Calculated properties

## Y₃Se₂S (Immm)
r²SCAN results
remark: metallic, and in good metals electrons carry most of the heat
PBEsol Wiedemann-Franz electronic thermal conductivity κel at 300 K: 25 W m-1 K-1
Pugh's ratio B/G: 2.11
longitudinal speed of sound: 5.08 km s⁻¹
speed of sound (transverse waves): 2.74 km s⁻¹
vm: 3.06 km s⁻¹
characteristic Debye temperature Θ: 320 K
minimum lattice contribution to the thermal conductivity: 0.73 W m-1 K-1

## Ta2NbMo5 (I4/mmm)
r²SCAN results
remark: metallic, and in good metals electrons carry most of the heat
κe (Wiedemann–Franz, 300 K): 160 W m-1 K-1
Pugh's ratio B/G: 2.48
longitudinal speed of sound: 5.65 km s⁻¹
speed of sound (transverse waves): 2.89 km s⁻¹
vm: 3.24 km s⁻¹
characteristic Debye temperature Θ: 380 K
minimum lattice contribution to the thermal conductivity: 0.99 W m-1 K-1

## SrZn₁₁ (I4₁/amd)
r²SCAN results
remark: metallic, and in good metals electrons carry most of the heat
κe (Wiedemann–Franz, 300 K): 47 W m-1 K-1
Pugh's ratio B/G: 1.40
longitudinal speed of sound: 4.76 km s⁻¹
speed of sound (transverse waves): 2.88 km s⁻¹
vm: 3.19 km s⁻¹
characteristic Debye temperature Θ: 377 K
minimum lattice contribution to the thermal conductivity: 0.93 W m-1 K-1

## RhPtSi (F-43m)
r²SCAN results
remark: metallic, and in good metals electrons carry most of the heat
κe (Wiedemann–Franz, 300 K): 220 W m-1 K-1
Pugh's ratio B/G: 2.73
longitudinal speed of sound: 5.33 km s⁻¹
speed of sound (transverse waves): 2.65 km s⁻¹
vm: 2.97 km s⁻¹
characteristic Debye temperature Θ: 360 K
minimum lattice contribution to the thermal conductivity: 0.98 W m-1 K-1

## β-MoB (Cmcm), at 300 K
r²SCAN results
remark: metallic, and in good metals electrons carry most of the heat; the lattice part leaves out scattering by electrons, so may be too high
κe (Wiedemann–Franz, 300 K): 58 W m-1 K-1
κph: 42 W m-1 K-1
κL (isotopically pure): 90 W m-1 K-1
lattice thermal conductivity including grain-boundary scattering (100 nm grains): 22 W m-1 K-1
lattice thermal diffusivity αL: 14 mm²/s
CV/V: 2.96 MJ/(m³ K)
anharmonic linewidth/frequency (heat-capacity-weighted, %): 0.32

## Mg₃PtGa₃Ge₂ (P6̄2m)
r²SCAN results
remark: metallic, and in good metals electrons carry most of the heat
κe (Wiedemann–Franz, 300 K): 50 W m-1 K-1
Pugh's ratio B/G: 2.10
longitudinal speed of sound: 4.58 km s⁻¹
speed of sound (transverse waves): 2.47 km s⁻¹
vm: 2.76 km s⁻¹
characteristic Debye temperature Θ: 316 K
minimum lattice contribution to the thermal conductivity: 0.78 W m-1 K-1

## Zr₃AlN (Cmcm)
r²SCAN results
remark: metallic, and in good metals electrons carry most of the heat
κe (Wiedemann–Franz, 300 K): 23 W m-1 K-1
Pugh's ratio B/G: 1.50
longitudinal speed of sound: 6.79 km s⁻¹
speed of sound (transverse waves): 4.04 km s⁻¹
vm: 4.47 km s⁻¹
characteristic Debye temperature Θ: 513 K
minimum lattice contribution to the thermal conductivity: 1.2 W m-1 K-1

## CuGaAl (F4̄3m)
r²SCAN results
remark: metallic, and in good metals electrons carry most of the heat
κe (Wiedemann–Franz, 300 K): 150 W m-1 K-1
Pugh's ratio B/G: 1.97
longitudinal speed of sound: 5.57 km s⁻¹
speed of sound (transverse waves): 3.06 km s⁻¹
vm: 3.42 km s⁻¹
characteristic Debye temperature Θ: 407 K
minimum lattice contribution to the thermal conductivity: 1.0 W m-1 K-1

## VRh (Cmmm)
r²SCAN results
remark: metallic, and in good metals electrons carry most of the heat
κe (Wiedemann–Franz, 300 K): 41 W m-1 K-1
Pugh's ratio B/G: 2.28
longitudinal speed of sound: 6.14 km s⁻¹
speed of sound (transverse waves): 3.23 km s⁻¹
vm: 3.61 km s⁻¹
characteristic Debye temperature Θ: 452 K
minimum lattice contribution to the thermal conductivity: 1.2 W m-1 K-1